DFT results

With GGA-PBE, we obtain for CaCuOS in Cmcm a cell volume V (16 atoms) of 248.5 Å³. With PET-OMAD-S (machine-learned potential), we obtain for monoclinic BiSbS3 in P21/m a volume of the unit cell of 245.6 Å³ and a number of atoms in the cell of 10.